When Al2Se3 [Cc] is calculated with r²SCAN, the unit cell volume is 503.2 Å³, the number of atoms in the cell is 20 and the volume per atom is 25.16 Å³.
We ran r²SCAN on MgCd2Se2S [Cc] and found that its unit cell volume is 641.8 Å³ and its number of atoms in the cell is 24.
We ran PBE on Hf2Ni [Fddd] and found that its unit cell volume is 864.5 Å³ and its number of atoms in the cell is 48.
When VPdS2 [P-6m2] is calculated with AM05, the volume of the conventional unit cell is 60.99 Å³, the number of formula units Z is 1 and the volume per atom is 15.25 Å³.
We ran PBEsol on Pb3HgS4 [P4/mmm] and found that its unit cell volume is 195.1 Å³ and its number of atoms in the cell is 8.
When C6H6S6 [P21/c] is calculated with rVV10, the volume of the conventional unit cell is 479.7 Å³ and the number of atoms in the cell is 36.
We ran PBEsol on Y5Ag [P4/mmm] and found that its unit-cell volume is 170.4 Å³, its number of formula units Z is 1 and its volume per atom is 28.40 Å³.
When Cd(NH2)I [Pnma] is calculated with r2SCAN+D4, the unit cell volume is 404.2 Å³ and the number of formula units Z is 4.
We ran r²SCAN on Cs3AlS3 [C2/m] and found that its unit cell volume is 988.7 Å³ and its number of formula units Z is 4.
When Cd7Se6Te [R3m] is calculated with MACE-MPA-0 (machine-learned potential), the cell volume (hexagonal axes, Z = 3) is 1310 Å³.
We ran r²SCAN on NiPt2Hg2 [I4/mmm] and found that its unit cell volume is 169.7 Å³ and its number of atoms in the cell is 10.
When TaNbS3Se [P3m1] is calculated with r2SCAN+D3(BJ), the unit cell volume is 121.0 Å³ and the number of formula units Z is 1.
When stannite Ag2CdGeSe4 is calculated with HSE06, the conventional cell volume is 426.9 Å³ and the number of atoms in the cell is 16.
When Cs3Sc3PaSe8 [R-3m] is calculated with r2SCAN+rVV10, the unit cell volume (hexagonal axes, Z = 3) is 1402 Å³.
We ran r²SCAN on Pb4Ru4O13 [Pmma] and found that its volume of the unit cell is 546.8 Å³ and its number of formula units Z is 2.
We ran r²SCAN on Mg4Ag3In [P4/mmm] and found that its volume of the conventional unit cell (8 atoms) is 152.3 Å³ and its volume per atom is 19.04 Å³.